DFT results

Formula, Symmetry, Functional, Volume [Å³ per atom]
Fe12SiB5, Immm, r²SCAN, 10
Sc2Ti3Ge4, P21/c, r²SCAN, 17
CsNdCuTe3, "P21/m, #11", optB86b-vdW, 36
AlB3PAs3, Pm, AM05, 15
Ni2Al3, "I4/mmm, #139", r2SCAN+rVV10, 12
RhIrAl2, Fm-3m, GGA-PBEsol, 13
La2Ni3PtP4, "P-4m2, #115", r²SCAN, 16
RbTlGa2I4, P2/m, r2SCAN+rVV10, 40